Computed values

With r2SCAN meta-GGA, we obtain for orthorhombic SrZn2O3 (Immm) a hole Fröhlich polaron binding energy of 220 meV and a Fröhlich polaron binding energy E_p (electron) of 94 meV.